formula; functional; remark; result
bilayer TaOsSe4; r2SCAN+rVV10; -; "normal stiffness 58.0 GPa/nm; shear stiffness 19.6 GPa/nm; gap between the layers' outermost nuclei 2.699 Å"
bilayer CaI2; r2SCAN+rVV10; this method failed a lab check: normal stiffness; normal stiffness 27.9 GPa/nm
bilayer of HfNCl; r2SCAN+rVV10; this method failed a lab check: normal stiffness; normal stiffness 49.9 GPa/nm
bilayer As; r2SCAN+rVV10; this method failed a lab check: normal stiffness; normal stiffness 24.8 GPa/nm
bilayer of MnSiTe3; r2SCAN+rVV10; -; "normal stiffness 41.4 GPa/nm; shear stiffness 6.7 GPa/nm; gap between the layers' outermost nuclei 3.374 Å"
bilayer CrP2S7; r2SCAN+rVV10; -; "normal stiffness 32.0 GPa/nm; shear stiffness 6.8 GPa/nm; gap between the layers' outermost nuclei 2.689 Å"
bilayer ZrTeSe4; r2SCAN+rVV10; -; "normal stiffness 50.3 GPa/nm; shear stiffness 14.5 GPa/nm; gap between the layers' outermost nuclei 2.988 Å"